Calculated properties

At the r2SCAN meta-GGA level, K2Sr(SeO4)2 (No. 166) shows a number of 3p electrons per potassium atom in filled states of 6.0, a DOS-weighted average of E − E_VBM over occupied K 3p states of -10.68 eV, a number of 4p electrons per selenium atom in filled states of 1.4, a DOS-weighted average of E − E_VBM over occupied Se 4p states of -4.86 eV, a number of 2p electrons per oxygen atom in filled states of 5.0 and a DOS-weighted average of E − E_VBM over occupied O 2p states of -1.79 eV.
At the r2SCAN meta-GGA level, CuZn11Ga17 (No. 8) shows a number of 4p electrons per gallium atom in filled states of 2.3 and a centroid of the occupied Ga 4p PDOS (EF = 0) of -4.14 eV.
At the r2SCAN meta-GGA level, NaMgBeF5 (No. 15) shows a number of 2p electrons per fluorine atom in filled states of 5.7 and a DOS-weighted average of E − E_VBM over occupied F 2p states of -1.53 eV.
According to r2SCAN meta-GGA, Hf2Ga (No. 194) has a number of 5d electrons per hafnium atom in filled states of 3.1, a centroid of the occupied Hf 5d PDOS (EF = 0) of -1.73 eV, a number of 4s electrons per gallium atom in filled states of 1.1, a centroid of the occupied Ga 4s PDOS (EF = 0) of -6.90 eV, a number of 4p electrons per gallium atom in filled states of 2.4 and a centroid of the occupied Ga 4p PDOS (EF = 0) of -2.55 eV.